VK2SeO5F [#14]
functional: r2SCAN meta-GGA
cell volume (40 atoms): 710.4 Å³
volume per atom: 17.76 Å³

ordered Ba0.5Ca0.5TiO3 [#146]
functional: DFT (PBEsol)
cell volume V (hexagonal axes, 30 atoms): 386.5 Å³

Hg2Mg4Sr3Ge6 [#139]
functional: r2SCAN meta-GGA
volume of the unit cell: 712.5 Å³
number of atoms in the cell: 30
volume per atom: 23.75 Å³

SnSb2Te [#166]
functional: r2SCAN+rVV10
cell volume (hexagonal axes, Z = 6): 768.5 Å³

Ga3YGe [#11]
functional: r2SCAN meta-GGA
unit cell volume: 204.3 Å³
number of formula units Z: 2

AlPt2La [#166]
functional: r2SCAN+SOC
unit-cell volume (hexagonal axes): 250.5 Å³
number of formula units Z: 3

ZnPt4Mg3 [#139]
functional: r2SCAN meta-GGA
conventional cell volume: 241.4 Å³
number of formula units Z: 2
volume per atom: 15.09 Å³

BaFe2C2 [I4/mmm]
functional: HSE06 hybrid DFT
conventional cell volume: 136.4 Å³
number of atoms in the cell: 10